* Rb2ZrO3 (Cmcm): DFT (r2SCAN) hole effective mass in the heaviest direction 37.19 m_0, separation ΔE between the top valence band and the next lower band at the hole band edge 0.21 eV, minimum CB to CB+1 separation ΔE_min around the CBM 0.91 eV, smallest energy separation to the next band among states near the valence band maximum 0.04 eV
* ε-Ag₃Sn: r²SCAN+rVV10 calculated energy band gap 0.00 eV; vs experimental value: band gap = 0 eV (a metal, no gap)
* tetragonal AgFeS₂ (I4̄2d): DFT (r2SCAN) largest site-resolved magnetic moment 3.39 μ_B, magnetisation μ_0M 0.00 T, E(lowest non-FM order) − E(FM) -484 meV per magnetic atom
* tetragonal LiBr₂ (I4/mmm): DD-r²SCANH with spin-orbit coupling calculated energy band gap 3.88 eV
* tetragonal Li₅Sc₆Zn₂Al₅ (P4/mmm): DFT-PBEsol volume 18.3 Å^3/atom
* cubic LuF₃ (Pm3̄m): DFT (r2SCAN) formation energy -4.31 eV/atom; vs experimental value: LuF3 (Pnma): formation enthalpy = -1680 kJ/mol
* monoclinic Lu₃GaZr₂F₂₀ (C2): r²SCAN, of the electrons alone, at long wavelengths refraction index 1.487, Δn 0.008
* monoclinic Be₂TcN₃ (Cm): DFT (r2SCAN) volumetric mass density 4.92 g/cc, E_compound − E_competing phases 244 meV atom⁻¹, E_coh 5.29 eV/atom, DOS at the Fermi level 0.11 per eV per atom
* orthorhombic Ti₄Tc (Cmcm): DFT (r2SCAN) volumetric mass density 5.88 g/cc, E_compound − E_competing phases 12 meV atom⁻¹, E_coh 5.25 eV/atom, DOS at the Fermi level 1.04 per eV per atom
* hexagonal VO₂ (P6̄2c), gap: HSE06, wavelength: 589, thickness: 500: an independent-particle absorption spectrum (r²SCAN+U, shifted to HSE06's gap) calculated absorption onset offset E_onset − E_g 0.13 eV, spread of the absorption onset energy E_onset between polarisations 0.03 eV, absorption coefficient at 589 nm 0.00 per μm, theoretical maximum solar cell efficiency for a film 500 nm thick 6.0 %, refractive index at 589 nm 2.08, optical birefringence at 589 nm 0.099; vs experimental value: VO2 (P21/c): refractive index = 2.51 (at 630 nm)
* cubic RbCoCl₃ (Pm3̄m): DFT (r2SCAN) volume 23.7 Å^3/atom
* tetragonal Nb₃Fe₈Al₉ (P4/mmm): DFT (r2SCAN) volumetric mass density 5.93 g/cc, E_coh 4.62 eV/atom, DOS at the Fermi level 0.515 per eV per atom
* orthorhombic ordered Hf₀.₅Zr₀.₅ (Pmma): DFT (r2SCAN) magnetic moment 0.00 Bohr magnetons per atom
* tetragonal Sr₂AlTaO₆ (P4/mmm): HSE06@PBE calculated direct band gap 3.550 eV
* cubic NpFe₄P₁₂ (Im3̄): DFT (r2SCAN) G 146.8 GPa, E-modulus 341 GPa
* H2SCl2O4 (Cm): r²SCAN+D4 calculated energy band gap 3.63 eV